Calculated properties

Compound	Symmetry	Theory	Result
monoclinic PuTl₄Se₄	C2/m, No. 12	r2SCAN+rVV10 shifted to the HSE06 gap	calculated onset above band gap 0.53 eV; onset of direct absorption at 10 per μm 1.76 eV; direct absorption at 589 nm 9.1 per μm; efficiency of an ideal solar cell 0.5 μm thick by direct absorption 10.7 %
orthorhombic AuLaSrTeSe₂	Cmcm, No. 63	r2SCAN+rVV10 shifted to the HSE06 gap	calculated onset above band gap 0.33 eV; onset of direct absorption at 10 per μm 2.76 eV; direct absorption at 589 nm 1.4 per μm; efficiency of an ideal solar cell 0.5 μm thick by direct absorption 18.9 %
monoclinic TaRbOI₄	C2, No. 5	r2SCAN+rVV10 shifted to the HSE06 gap	calculated onset above band gap 0.43 eV; onset of direct absorption at 10 per μm 2.41 eV; direct absorption at 589 nm 0.62 per μm; efficiency of an ideal solar cell 0.5 μm thick by direct absorption 17.1 %
trigonal PtRb₂C₂	P3̄m1, No. 164	r2SCAN shifted to the HSE06 gap+SOC	calculated onset above band gap 0.00 eV; efficiency of an ideal solar cell 0.5 μm thick by direct absorption 32.1 %
triclinic AgV₂P₄O₁₄	P1̄, No. 2	r2SCAN+U shifted to the HSE06 gap	calculated onset above band gap 0.01 eV; onset of direct absorption at 10 per μm 1.62 eV; efficiency of an ideal solar cell 0.5 μm thick by direct absorption 25.6 %
rhombohedral UH₂Cl₂	R3̄m, No. 166	r2SCAN+rVV10 shifted to the HSE06 gap	calculated onset above band gap 0.11 eV; onset of direct absorption at 10 per μm 2.73 eV; direct absorption at 589 nm 0.00 per μm; efficiency of an ideal solar cell 0.5 μm thick by direct absorption 8.1 %
monoclinic C₂₀H₁₇N₃	P2₁, No. 4	r2SCAN+rVV10 shifted to the HSE06 gap	calculated onset above band gap 0.01 eV; onset of direct absorption at 10 per μm 2.31 eV; direct absorption at 589 nm 0.00 per μm; efficiency of an ideal solar cell 0.5 μm thick by direct absorption 15.2 %
monoclinic UAu₂K₂Te₄	C2/m, No. 12	r2SCAN+rVV10 shifted to the HSE06 gap	calculated onset above band gap 0.34 eV; onset of direct absorption at 10 per μm 1.80 eV; direct absorption at 589 nm 16 per μm; efficiency of an ideal solar cell 0.5 μm thick by direct absorption 23.1 %
Ba2ZnSb2	Cmc21	r2SCAN+rVV10 shifted to the HSE06 gap	calculated onset above band gap 0.25 eV; onset of direct absorption at 10 per μm 1.89 eV; direct absorption at 589 nm 17 per μm; efficiency of an ideal solar cell 0.5 μm thick by direct absorption 22.4 %
orthorhombic NbBa₅N₅	Pbcm, No. 57	r2SCAN shifted to the HSE06 gap	calculated onset above band gap 0.52 eV; onset of direct absorption at 10 per μm 2.87 eV; direct absorption at 589 nm 0.014 per μm; efficiency of an ideal solar cell 0.5 μm thick by direct absorption 11.2 %
monoclinic ZrCrCa₂O₆	P2₁/c, No. 14	r2SCAN+U shifted to the HSE06 gap	calculated onset above band gap 0.24 eV; onset of direct absorption at 10 per μm 2.65 eV; direct absorption at 589 nm 0.00 per μm; efficiency of an ideal solar cell 0.5 μm thick by direct absorption 9.6 %
monoclinic SnBi₂S₄	C2/m, No. 12	r2SCAN+rVV10 shifted to the HSE06 gap	calculated onset above band gap 0.17 eV; onset of direct absorption at 10 per μm 1.56 eV; direct absorption at 589 nm 43 per μm; efficiency of an ideal solar cell 0.5 μm thick by direct absorption 27.7 %
orthorhombic Fe₂GaO₅B	Pbam, No. 55	r2SCAN+U shifted to the HSE06 gap	calculated onset above band gap 1.55 eV; onset of direct absorption at 10 per μm 5.29 eV; direct absorption at 589 nm 0.00 per μm; efficiency of an ideal solar cell 0.5 μm thick by direct absorption 1.3 %
tetragonal Ac₂ONBr	I4̄m2, No. 119	r2SCAN+rVV10 shifted to the HSE06 gap	calculated onset above band gap 0.91 eV; onset of direct absorption at 10 per μm 3.88 eV; direct absorption at 589 nm 0.00 per μm; efficiency of an ideal solar cell 0.5 μm thick by direct absorption 5.5 %
orthorhombic NpNa₂CsO₅	Immm, No. 71	r2SCAN shifted to the HSE06 gap+SOC	calculated onset above band gap 0.27 eV; onset of direct absorption at 10 per μm 4.13 eV; direct absorption at 589 nm 0.00 per μm; efficiency of an ideal solar cell 0.5 μm thick by direct absorption 5.5 %
tetragonal HgCuAgSiSe₄	I4̄, No. 82	r2SCAN shifted to the HSE06 gap	calculated onset above band gap 0.02 eV; onset of direct absorption at 10 per μm 1.84 eV; direct absorption at 589 nm 13 per μm; efficiency of an ideal solar cell 0.5 μm thick by direct absorption 26.9 %